r2SCAN+rVV10 gives NaAgGa2Cl8 (space group P-3, trigonal) an electron density of states mass of 0.44 m_e, an effective density of conduction states at 300 K of 7.3e+18 per cm³, a distance to the next conduction band of 1.05 eV, a hole mass of 6.4 m_e, a hole density of states mass of 11 m_e and an effective density of valence states at 300 K of 8.9e+20 per cm³. hybrid DFT (HSE06) predicts that Ag2BiF6 (space group Pmn21, orthorhombic) has a calculated gap of one spin of 5.31 eV. PET-MAD-S 1.6 (machine-learned potential) predicts that Ta4Mo2C5 (space group C2, monoclinic) has a formation energy of -0.51 eV per atom. r2SCAN+rVV10 gives C6H6IN (space group P32, trigonal) a bulk modulus of 11 GPa. DFT (r2SCAN) gives thiospinel CoRh2S4 (space group Fd-3m) a formation energy of -0.61 eV per atom. r2SCAN+rVV10 predicts that SrCaMgAs2 (space group Cmc21, orthorhombic) (at 600 K) has a frequency below which heat is carried in 100 nm grains (50%) of 58 cm-1 and a frequency below which heat is carried in 100 nm grains (90%) of 132 cm-1. DFT (r2SCAN) gives NaInPb2 (space group P4/mmm) a bulk modulus of 36 GPa. DFT (r2SCAN) gives Na2CeWN4 (space group Pmn21, orthorhombic) a nearest neighbours (W–N) of 1.83 Å, a nearest neighbours (Ce–N) of 2.17 Å and a nearest neighbours (Na–N) of 2.32 Å. hybrid DFT (HSE06) gives Ca5Al2Ge2N8 (space group Pbcn, orthorhombic) a calculated least direct gap of 3.57 eV and a calculated band gap with spin-orbit coupling of 3.57 eV. DFT (r2SCAN) gives Rh2InSn (space group I4/mmm, tetragonal) an absorption of a small sphere in water (400 to 700 nm) of 18 μm²/μm³ and an absorption of a small sphere in water (700 to 1350 nm) of 7.3 μm²/μm³. DFT (r2SCAN) predicts that YMg3BeB27 (space group Cm, monoclinic) has a formation energy of -0.20 eV per atom. r2SCAN+SOC predicts that ZrTiSi4 (space group C2/m, monoclinic) has a density of states within about 0.2 eV of the Fermi level of 0.554 states/eV per atom. r2SCAN with HSE06 band edges predicts that Cr3Ge on SiGe(110) has an electron barrier of 0.69 eV and a hole barrier of 0.34 eV. DFT (r2SCAN) predicts that BaSr2AlO4F (space group I4/mcm) (remark: without LO-TO splitting) has a highest zone-center phonon of 730 cm⁻¹. r2SCAN+SOC gives Cs3At2Br (space group P-3m1) a valence spin splitting of 0.00 meV, a valence spin splitting coefficient α of 0.00 eV Å, a conduction spin splitting of 0.00 meV and a conduction spin splitting coefficient α of 0.00 eV Å. DFT (r2SCAN) gives Ni-Mo metallic glass (45 at.% Mo, balance Ni) (remark: a learned potential made the glass) a density of 9.69 g/cm³. DFT (r2SCAN) gives the (011) surface of SrAl2S4 (space group Cccm) (ending in 2 S over Al, from the bulk band edges) a surface electron affinity of 2.58 eV. r2SCAN+rVV10 gives La6Sn2SbTe3 (space group C2/m, monoclinic) a mean Bader charge (La) of 1.55 e, a mean Bader charge (Sn) of -1.78 e, a mean Bader charge (Sb) of -1.66 e and a mean Bader charge (Te) of -1.35 e. DFT (r2SCAN) predicts that largely disordered Zr3Rh on amorphous ZrO2 with 7 O/nm² between them (remark: a learned potential made the glass) has a work function of the parted electrode of 3.840 eV. rVV10 gives C12H14N4O6Cd (space group P-1, triclinic) (remark: doubtful) a hole mass (harmonic mean over directions) of 2.966 m_e. HSE06+SOC gives p-type transport in antifluorite Rb2O (space group Fm-3m, cubic) a highest power factor over relaxation time (300 K) of 40 ×10¹⁰ W/(m K² s), a highest power factor over relaxation time (600 K) of 57 ×10¹⁰ W/(m K² s) and a highest power factor over relaxation time (900 K) of 61 ×10¹⁰ W/(m K² s). DFT (r2SCAN) predicts that Ca2LaGeN (space group P4/mmm, tetragonal) has an interband ε2 (0.5 eV) of 11, an interband ε2 (0.75 eV) of 9.7, an interband ε2 (1 eV) of 8.4, an interband ε2 (1.25 eV) of 8.0, an interband ε2 (1.5 eV) of 7.8 and an interband ε2 (2 eV) of 8.4. PBEsol+DMFT predicts that Sc2ZrTiCo4 (space group P4/mmm) has a largest lasting moment of a d shell in the paramagnet of 0.335 μB, a largest instantaneous moment of a d shell of 1.619 μB and a mass enhancement of the quasiparticles of 1.514. r2SCAN+rVV10 with HSE06 band edges gives Tm on Mg's site in Mg3Sb2 (space group P-3m1) (site 1a at 0 0 0) a unpaired electrons outside 4f shells (charge +1) of 0.00 and a unpaired electrons outside 4f shells (charge 0) of 1. hybrid DFT (HSE06) gives Cu2SnF8 (space group C2/m) a calculated least direct gap of 4.41 eV and a calculated band gap with spin-orbit coupling of 4.00 eV. DFT (r2SCAN) gives V2PtGe (space group P4/mmm, tetragonal) a nearest neighbours (Pt–Ge) of 2.65 Å and a nearest neighbours (V–V) of 2.65 Å. DFT (r2SCAN) predicts that SrPdCu2Si (space group Imm2) has a width of hyperbolic range of 0.00 eV and a mean interband ε2 from 800 to 2500 nm of 25. r2SCAN+rVV10 gives Ba4Pt2CuZn (space group P-6m2, hexagonal) an electrons per atom (filled shells, Ba 5p) of 6.0, a band centre from the Fermi level (filled shells, Ba 5p) of -14.16 eV, an electrons per atom (filled shells, Pt 5d) of 9.5, a band centre from the Fermi level (filled shells, Pt 5d) of -3.04 eV, an electrons per atom (filled shells, Cu 3d) of 9.8 and a band centre from the Fermi level (filled shells, Cu 3d) of -2.77 eV. DFT (r2SCAN) predicts that Zr10CoSb5 (space group I422, tetragonal) has a states at Fermi level with spin-orbit coupling of 0.51 per eV per atom. LDA (VWN) gives Pb5Ge2Sn3 (space group Imm2, orthorhombic) a density of states within about 0.2 eV of the Fermi level of 0.225 states/eV per atom. r2SCAN+U predicts that MgIn2VO6 (space group P1, triclinic) (at 600 K) has a median free path (heat carriers) of 29 nm, a median speed (heat carriers) of 3.4 km/s and a median lifetime (heat carriers) of 7.7 ps. r2SCAN+U gives LiCoRuF6 (space group P-31c, trigonal) a site moments (Co) of 2.63 μB, a site moments (Ru) of 0.68 μB and a site moments (F) of 0.04 μB.